At the r2SCAN+rVV10 level, Rb2SnI2Cl2 (I4/mmm) shows an energy separation between the two highest valence bands of 1.80 eV.
At the r2SCAN+rVV10 level, Cl6Cs2LiSb (Fm-3m, cubic) shows an energy separation between the two highest valence bands of 1.16 eV.
According to r2SCAN, Mg2MoN4W (P-6m2, hexagonal) has an energy separation between the two highest valence bands of 0.76 eV.
At the r2SCAN+rVV10 level, CsPbI2Cl (P4/mmm) shows an energy separation between the two highest valence bands of 1.17 eV.
At the r2SCAN+rVV10 level, Cl4FrSb (C2/m, monoclinic) shows an energy separation between the two highest valence bands of 0.03 eV.
According to r2SCAN+rVV10, C6H8Be2F6N4 (C2/c, monoclinic) has an energy separation between the two highest valence bands of 0.00 eV.
According to r2SCAN+rVV10, Hg2Te3Zn (Cc, monoclinic) has an energy separation between the two highest valence bands of 0.00 eV.
At the r2SCAN level, Rb2Sc4O7 (P-31m) shows an energy separation between the two highest valence bands of 0.00 eV.
According to r2SCAN+rVV10, F3Sb (Pnma, orthorhombic) has an energy separation between the two highest valence bands of 0.00 eV.
According to r2SCAN, CeLi2O3 (Cmmm, orthorhombic) has an energy separation between the two highest valence bands of 0.02 eV.
At the r2SCAN+rVV10 level, orthorhombic Br3CsPb shows an energy separation between the two highest valence bands of 0.00 eV.
According to r2SCAN, CsK2O6Rb2Re (C2/m, monoclinic) has an energy separation between the two highest valence bands of 0.00 eV.